First-principles data

HSE run on Cr₂UO₆ in P-31m finished: max abs(m) in Cr atomic spheres = 2.40 μ_B
r²SCAN+U+rVV10 run on Rb₃Mn₂Br₄Cl₃ in Immm finished: volume = 30 Å^3/atom
r²SCAN run on La2Sn5 in Cmmm, (010) surface, ending in Sn over La finished: displacement of surface tin atoms away from the middle of the slab = -0.73 Å
r²SCAN run on Sr₃Ni₃Ga₈ in Immm finished: n(Ni 3d) per atom summed over filled states = 9.0, occupied Ni 3d band center relative to the Fermi level = -1.66 eV, n(Ga 4s) per atom summed over filled states = 1.2, occupied Ga 4s band center relative to the Fermi level = -6.39 eV, n(Ga 4p) per atom summed over filled states = 2.4, occupied Ga 4p band center relative to the Fermi level = -2.94 eV
r²SCAN run on GdYS₃ in Pnma finished: hole effective mass along [100] = 0.75 m_e, hole effective mass along [010] = 1.1 m_e, hole effective mass along the c axis = 1.1 m_e
r²SCAN+U+rVV10 run on Cs₂VI₅ in Fmm2 finished: hole effective mass along [010] = 0.73 m_e, hole effective mass along the c axis = 1.9 m_e
r²SCAN+rVV10 run on Sb₃Te₂S in P-3m1 finished: G = 20 GPa, Young's modulus of elasticity = 49 GPa
r²SCAN+rVV10 run on C₉H₅CrFO₃ in P2₁/c finished: NN H–C separation = 1.08 Å, NN C–O separation = 1.16 Å, NN C–F separation = 1.34 Å, NN Cr–C separation = 1.81 Å